First-principles data

We ran r²SCAN+D4 on La2HPO2 (space group Imm2) and found that its volume of the unit cell (Z = 2) is 209.4 Å³ and its volume per atom is 17.45 Å³.

We ran r²SCAN on Pd6La2P3 (space group P-62m) and found that its unit-cell volume (11 atoms) is 199.6 Å³.

When Nb4TaSb2Te2 (space group C2/m) is calculated with r²SCAN+rVV10, the unit cell volume is 387.5 Å³, the number of formula units Z is 2 and the volume per atom is 21.53 Å³.

When NbMoS4 (space group P-6m2) is calculated with DFT-LDA, the volume of the unit cell is 105.0 Å³ and the number of atoms in the cell is 6.

When 1T-Sc2CCl2 (space group P-3m1) is calculated with rVV10, the cell volume is 91.39 Å³, the number of formula units Z is 1 and the volume per atom is 18.28 Å³.

We ran r²SCAN+rVV10 on Zn6Zr2Sc (space group P6/mmm) and found that its unit cell volume is 151.8 Å³ and its number of atoms in the cell is 9.

When Y3Sc4Te (space group Cmmm) is calculated with GGA-PBEsol, the unit cell volume (16 atoms) is 450.5 Å³.

When Ho4Ba3O9 (space group R3) is calculated with HSE, the cell volume V (hexagonal axes, 48 atoms) is 802.6 Å³.

We ran r²SCAN+SOC on GaZr4Si (space group I422) and found that its unit cell volume is 238.5 Å³ and its number of atoms in the cell is 12.

When BiCsGeS4 (space group P21/c) is calculated with r²SCAN+D3, the volume of the unit cell is 796.9 Å³ and the number of formula units Z is 4.

We ran r²SCAN+rVV10 on TeSe2 (space group P-3m1) and found that its unit cell volume (3 atoms) is 82.29 Å³ and its volume per atom is 27.43 Å³.

We ran GGA-PBEsol on Bi2In2Au5 (space group P-3m1) and found that its cell volume V (9 atoms) is 203.2 Å³.

When CdAgLiGeSe3Te (space group P1) is calculated with PET-OMat-S (machine-learned potential), the cell volume is 221.6 Å³ and the number of formula units Z is 1.

When NiPtCo (space group Imm2) is calculated with EAM (force field), the cell volume V is 71.97 Å³, the number of formula units Z is 2 and the volume per atom is 12.00 Å³.

We ran PW91 on AlGaSc2O6 (space group P-6m2) and found that its unit-cell volume is 109.8 Å³ and its number of atoms in the cell is 10.

When HfRh2Ni (space group P4/mmm) is calculated with HSE, the unit-cell volume is 56.84 Å³ and the number of atoms in the cell is 4.

We ran DFT-LDA on PdTe (space group P63mc) and found that its unit cell volume is 98.35 Å³, its number of atoms in the cell is 4 and its volume per atom is 24.59 Å³.

We ran PET-OMat-S (machine-learned potential) on MoTaN (space group P4/nmm) and found that its unit cell volume (6 atoms) is 75.17 Å³ and its volume per atom is 12.53 Å³.

We ran PET-OMat-S (machine-learned potential) on Pb2Ni3La (space group P6/mmm) and found that its conventional cell volume (Z = 1) is 120.1 Å³.

When Ca3AsN (space group Pnma) is calculated with GGA-PBE, the conventional cell volume is 433.2 Å³ and the number of formula units Z is 4.

When Zr2Ti2BiAs (space group I4mm) is calculated with r²SCAN, the unit cell volume is 236.9 Å³ and the number of formula units Z is 2.

When MnBaCs2Br6 (space group P-3m1) is calculated with r²SCAN+rVV10, the volume of the unit cell (10 atoms) is 395.2 Å³ and the volume per atom is 39.52 Å³.

When cubic TiSrO3 is calculated with PBEsol+U, the unit cell volume (Z = 1) is 60.48 Å³.

When FeMg14CuO16 (space group P4/mmm) is calculated with r²SCAN+U, the volume of the conventional unit cell (32 atoms) is 299.8 Å³.